Simulation summary

r²SCAN gives Cu$_{2}$In$_{2}$O$_{5}$ (Pna2$_{1}$) a magnetic moment of 0.00 μB/formula unit. r²SCAN predicts that In$_{3}$Al$_{2}$N$_{5}$ (P2$_{1}$) has a magnetic moment of 0.00 μB/formula unit. r²SCAN gives KTaWO$_{6}$ (Ima2) a magnetic moment of 0.00 μB/formula unit. PBE+U predicts that CaVBO4 (Ccc2) (remark: another spin order may be lower) has a magnetic moment of 2.00 μB/formula unit. r2SCAN+rVV10 gives Dy$_{3}$B$_{8}$S$_{11}$Cl$_{3}$ (P2$_{1}$/m) (remark: 4f moments left out) a magnetic moment of 0.00 μB/formula unit. GGA-PBE predicts that NaCo4Sb12 (Im-3) has a magnetic moment of 0.00 μB/formula unit. r²SCAN predicts that CoRu$_{4}$Si (P4/mmm) has a magnetic moment of 0.00 μB/formula unit. r2SCAN+U gives SrPuIrO$_{6}$ (P$\bar{3}$1c) a magnetic moment of 0.00 μB/formula unit. r²SCAN gives NaNi4O5 (R-3m) a magnetic moment of 0.00 μB/formula unit. r²SCAN gives BaReF$_{6}$ (R$\bar{3}$) (remark: other calculations of this phase find no net moment) a magnetic moment of 3.00 μB/formula unit. r²SCAN predicts that BaMn$_{3}$S$_{4}$ (P2$_{1}$/m) has a magnetic moment of 0.00 μB/formula unit. HSE12 gives Mn$_{2}$Co$_{3}$Pt$_{2}$Ni (I$\bar{4}$m2) (remark: another spin order may be lower) a magnetic moment of 15.10 μB/formula unit.